Computed values

KCr5O8 (C2/m) / r2SCAN+U / cell volume (Z = 2) 310.0 Å³
CdAl2SnO6 (P-6m2) / DFT (LDA) / cell volume (Z = 1) 119.2 Å³
CaCO3 (#155) / DFT-PBEsol / cell volume (hexagonal axes, 15 atoms) 184.8 Å³ / volume per atom 12.32 Å³
niobium arsenide NbAs (#109) / DFT-PBEsol / cell volume 137.2 Å³ / number of atoms in the cell 8 / volume per atom 17.14 Å³
yttrium palladium arsenide YPdAs2 (#129) / hybrid DFT (HSE06) / cell volume 155.9 Å³ / number of atoms in the cell 8
Co2MnGa (Pm-3m) / PET-OMat-S (machine-learned potential) / cell volume (Z = 4) 187.4 Å³
Sc2Zr3Co2 intermetallic (#2) / PET-OMat-S (machine-learned potential) / cell volume (Z = 1) 137.5 Å³
Ta3Cu intermetallic (#123) / DFT-PBEsol / cell volume (4 atoms) 64.70 Å³
barium europium copper phosphide BaEuCu2P2 (#164) / DFT (r2SCAN) / cell volume 127.6 Å³ / number of atoms in the cell 6 / volume per atom 21.27 Å³
Hg2Zn3S2Te3 (R3m) / PET-OMat-S (machine-learned potential) / cell volume (hexagonal axes) 852.7 Å³ / number of formula units Z 3
calcium tin sulfide Ca2SnS4 (#55) / r2SCAN+D3(BJ) / cell volume 314.1 Å³ / number of formula units Z 2 / volume per atom 22.44 Å³
strontium nickel silicide SrNi2Si (#166) / HSE12 / cell volume (hexagonal axes, Z = 3) 216.9 Å³
V3MoRh2 intermetallic (#65) / DFT (r2SCAN) / cell volume 334.8 Å³ / number of formula units Z 4
HfTiTaSn intermetallic (#99) / PET-OMat-S (machine-learned potential) / cell volume 78.62 Å³ / number of atoms in the cell 4
TaW2Al6 intermetallic (#21) / DFT-PBEsol / cell volume 280.2 Å³ / number of formula units Z 2
HfTiN2S (#107) / hybrid DFT (HSE06) / cell volume 182.1 Å³ / number of formula units Z 2
Ta5Cu (Cmmm) / DFT (r2SCAN) / cell volume 205.2 Å³ / number of atoms in the cell 12
Fe9PtPd2 intermetallic (#123) / EAM (force field) / cell volume (12 atoms) 149.1 Å³
RhGa15Ge4Sb8Te4 (#8) / r2SCAN+rVV10 / cell volume 1731 Å³ / number of atoms in the cell 64
rubidium nickel manganese chloride Rb2NiMnCl6 (#123) / r2SCANh / cell volume (Z = 1) 241.2 Å³ / volume per atom 24.12 Å³
cerium boride CeB4 (#127) / DFT (LDA) / cell volume (Z = 4) 201.2 Å³ / volume per atom 10.06 Å³
YScAl4 (F-43m) / SOGGA / cell volume 450.4 Å³ / number of atoms in the cell 24
zirconium molybdenum tin telluride Zr2MoSnTe8 (#10) / DFT-PBE / cell volume 375.1 Å³ / number of atoms in the cell 12 / volume per atom 31.26 Å³
Ca2Ni4GaSi3 (P4mm) / DFT (r2SCAN) / cell volume (10 atoms) 155.0 Å³
tetragonal WO3 (#129) / DFT (r2SCAN) / cell volume 112.1 Å³ / number of atoms in the cell 8
Ba4ZnSn intermetallic (#15) / DFT (r2SCAN) / cell volume 1123 Å³ / number of formula units Z 4
InAl4Sb4As (#160) / DFT (r2SCAN) / cell volume (hexagonal axes, 30 atoms) 875.5 Å³ / volume per atom 29.18 Å³
Ru (R-3m) / GFN1-xTB (tight binding) / cell volume (hexagonal axes, 9 atoms) 126.7 Å³
indium gallium nitride In2Ga3N5 (#160) / DFT (LDA) / cell volume (hexagonal axes) 384.2 Å³ / number of formula units Z 3
Si8Ge3C3Sn2 (#156) / MACE-MPA-0 (machine-learned potential) (remark: doubtful: it relaxed to a cell whose proportions differ from the given one's by over 8%) / cell volume 291.8 Å³ / number of atoms in the cell 16
double perovskite Cs2AgInBr6 (Fm-3m) / PET-OMat-S+D3(BJ) (machine-learned potential) / cell volume (40 atoms) 1346 Å³ / volume per atom 33.64 Å³
CsCl-type TmCd / HSEsol / cell volume 48.40 Å³ / number of formula units Z 1